| crystal | symmetry | theory | result |
|---|---|---|---|
| RbBeInF6 | P2_1/m | r2SCAN | Be quadrupolar coupling constant C_Q (absolute value) 0.170 MHz; position of the highest-frequency peak in the beryllium NQR spectrum 0.092 MHz; EFG V_zz (In) -4.76 ×10²¹ V/m²; indium electric field gradient (EFG) asymmetry parameter 0.37; In quadrupolar coupling constant C_Q (absolute value) 88.9 MHz; position of the highest-frequency peak in the indium NQR spectrum 14.7 MHz |
| MgNiP | Pnma | r2SCAN | Ni quadrupolar coupling constant C_Q (absolute value) 12.7 MHz; position of the highest-frequency peak in the nickel NQR spectrum 6.41 MHz; EFG V_zz (P) 0.69 ×10²¹ V/m²; phosphorus electric field gradient (EFG) asymmetry parameter 0.30 |
| Ba5V3O12Cl | P6_3/m | r2SCAN | Cl quadrupolar coupling constant C_Q (absolute value) 4.74 MHz; position of the highest-frequency peak in the chlorine NQR spectrum 2.37 MHz |
| C9H9ClN4O | P-1 | r²SCAN+rVV10 | Cl quadrupolar coupling constant C_Q (absolute value) 68.3 MHz; position of the highest-frequency peak in the chlorine NQR spectrum 34.2 MHz |
| CaRhSbO6 | P-31c | r2SCAN | O quadrupolar coupling constant C_Q (absolute value) 5.08 MHz; position of the highest-frequency peak in the oxygen NQR spectrum 1.38 MHz |
| Sr3GaSb | C2/m | r²SCAN+rVV10 | Sb quadrupolar coupling constant C_Q (absolute value) 91.7 MHz; position of the highest-frequency peak in the antimony NQR spectrum 26.7 MHz |
| ScRuGe | Pnma | r2SCAN | Ru quadrupolar coupling constant C_Q (absolute value) 37.7 MHz; position of the highest-frequency peak in the ruthenium NQR spectrum 11.1 MHz; EFG V_zz (Ge) 6.54 ×10²¹ V/m²; germanium electric field gradient (EFG) asymmetry parameter 0.13; Ge quadrupolar coupling constant C_Q (absolute value) 31.0 MHz; position of the highest-frequency peak in the germanium NQR spectrum 5.16 MHz |
| Zr5GeSb2 | I4/mcm | r2SCAN | Sb quadrupolar coupling constant C_Q (absolute value) 164 MHz; position of the highest-frequency peak in the antimony NQR spectrum 44.3 MHz |
| Ti6CuBi2 | P-62m | r2SCAN | Bi quadrupolar coupling constant C_Q (absolute value) 149 MHz; position of the highest-frequency peak in the bismuth NQR spectrum 24.8 MHz |
| CsCuWS4 | P2_1/m | r²SCAN+rVV10 | Cu quadrupolar coupling constant C_Q (absolute value) 8.36 MHz; position of the highest-frequency peak in the copper NQR spectrum 4.24 MHz; EFG V_zz (W) -7.15 ×10²¹ V/m²; tungsten electric field gradient (EFG) asymmetry parameter 0.29 |
| NaCuNpBr6 | P-31c | r²SCAN+U+rVV10 | Cu quadrupolar coupling constant C_Q (absolute value) 1.41 MHz; position of the highest-frequency peak in the copper NQR spectrum 0.707 MHz; EFG V_zz (Br) -12.1 ×10²¹ V/m²; bromine electric field gradient (EFG) asymmetry parameter 0.38; Br quadrupolar coupling constant C_Q (absolute value) 90.2 MHz; position of the highest-frequency peak in the bromine NQR spectrum 46.1 MHz |
| Y6Sb3AsS2 | C2/m | r²SCAN+rVV10 | S quadrupolar coupling constant C_Q (absolute value) 2.36 MHz; position of the highest-frequency peak in the sulfur NQR spectrum 1.18 MHz |
| HfTiCu2Si4 | P4mm | r2SCAN | Ti quadrupolar coupling constant C_Q (absolute value) 8.16 MHz; position of the highest-frequency peak in the titanium NQR spectrum 1.75 MHz; EFG V_zz (Cu) -1.09 ×10²¹ V/m²; copper electric field gradient (EFG) asymmetry parameter 0.48; Cu quadrupolar coupling constant C_Q (absolute value) 5.82 MHz; position of the highest-frequency peak in the copper NQR spectrum 3.02 MHz |
| LaSbOSe2 | P4/nmm | r²SCAN+rVV10 | Sb quadrupolar coupling constant C_Q (absolute value) 219 MHz; position of the highest-frequency peak in the antimony NQR spectrum 65.7 MHz; EFG V_zz (O) 0.91 ×10²¹ V/m²; oxygen electric field gradient (EFG) asymmetry parameter 0.00; O quadrupolar coupling constant C_Q (absolute value) 0.566 MHz; position of the highest-frequency peak in the oxygen NQR spectrum 0.170 MHz |
| C14H14ClN3O | P-1 | r²SCAN+rVV10 | Cl quadrupolar coupling constant C_Q (absolute value) 68.8 MHz; position of the highest-frequency peak in the chlorine NQR spectrum 34.4 MHz |
| A-site-ordered perovskite CaCu3Fe4O12 | Im-3 | r²SCAN+U | Cu quadrupolar coupling constant C_Q (absolute value) 69.0 MHz; position of the highest-frequency peak in the copper NQR spectrum 34.7 MHz; EFG V_zz (Fe) -3.25 ×10²¹ V/m²; iron electric field gradient (EFG) asymmetry parameter 0.28; EFG V_zz (O) -10.6 ×10²¹ V/m²; oxygen electric field gradient (EFG) asymmetry parameter 0.29 |